Simulation summary

Formula  Symmetry  Case  Theory  Remark  Result
scandium manganese silicide (Sc4Mn4Si7)  I4/mmm, no. 139  -  DFT-r2SCAN  -  formation energy -0.6 eV per atom
NiSeO4  Cmcm, no. 63  -  r2SCAN+U  -  elastic constant (C44) 60.0 GPa; elastic constant (C55) 52.8 GPa; elastic constant (C66) 44.5 GPa
intermetallic Ni4IrPd3  I4/mmm, no. 139  -  DFT-r2SCAN  -  resistivity times mean free path along worst axis 11.4 ×10⁻¹⁶ Ω m²; spin polarisation of current 44 %
intermetallic Ta3Be2  P4/mbm, no. 127  -  DFT-r2SCAN  -  elastic constant (C11) 340 GPa; elastic constant (C12) 88.7 GPa; elastic constant (C13) 150 GPa; elastic constant (C33) 298 GPa; elastic constant (C44) 134 GPa; elastic constant (C66) 128 GPa
titanium tin oxide (TiSn2O4)  P42/mbc, no. 135  Pm dopant on a Sn site (PmSn), under the most favorable growth conditions for the defect  r2SCAN with HSE06 band edges  further charges may be stable  formation energy with Fermi level in mid gap 1.27 eV
intermetallic TaIr5  Cmmm, no. 65  ε_biax = +1.5% in the (001) plane, all other strains zero  DFT-PBEsol  -  lowest optical phonon at the zone centre (negative if imaginary) 107.9 cm⁻¹
rubidium gallium plutonium oxide (Rb2GaPu3O12)  C2/m, no. 12  -  DFT-r2SCAN  -  hole mass (at 22° from [101]) 14 m_e; hole mass (along b) 16 m_e
intermetallic Sc3Zn2In3  P-62m, no. 189  -  DFT-r2SCAN  -  plasma frequency 3.54 eV; rms Fermi velocity 4.13 ×10⁵ m/s; resistivity times mean free path 17.7 ×10⁻¹⁶ Ω m²; lowest plasma frequency 3.19 eV; highest plasma frequency 4.15 eV; resistivity times mean free path along best axis 13.9 ×10⁻¹⁶ Ω m²
actinium manganese neptunium oxide (Ac2MnNpO8)  P-1, no. 2  -  DFT-r2SCAN  -  electron mass (along a) 9.5 m_e
WO2F  Pc, no. 7  -  r2SCAN+U  -  calculated band gap 0.9 eV
Li2AgScF6  R3  -  DFT-r2SCAN  -  field gradient Vzz (Ag) 5.16 ×10²¹ V/m²; field gradient's asymmetry (Ag) 0.00; field gradient Vzz (Sc) 1.33 ×10²¹ V/m²; field gradient's asymmetry (Sc) 0.00; quadrupole coupling size (Sc) 7.05 MHz; highest NQR line (Sc) 1.51 MHz
C15H21N2P  P-1, no. 2  -  r2SCAN+rVV10 shifted to the HSE06 gap  -  onset of direct absorption at 1 per μm 4.38 eV; calculated onset above band gap 0.02 eV; onset of direct absorption at 10 per μm 4.46 eV; direct absorption at 589 nm 0.00 per μm; efficiency of an ideal solar cell 0.5 μm thick by direct absorption 0.0 %
magnesium zirconium fluoride (MgZrF6)  P4/mmm, no. 123  +0.8% isotropic strain within the (001) plane  r2SCAN+SOC  -  volume 17 Å³ per atom
magnesium titanium sulfide (MgTi4S8)  C2/m, no. 12  -  DFT-r2SCAN  -  nearest neighbours (Ti–S) 2.39 Å; nearest neighbours (Mg–S) 2.57 Å
Nb4AuC2As  P-6m2  -  DFT-r2SCAN  -  colour CIELAB (L*) 76; colour CIELAB (a*) 5; colour CIELAB (b*) 0.00; colour CIELAB (C*) 5
Ti2CN  P4/mmm, no. 123  at a temperature of 600 K  DFT-r2SCAN  -  median free path (heat carriers) 28 nm; median speed (heat carriers) 5.1 km/s; median lifetime (heat carriers) 5.3 ps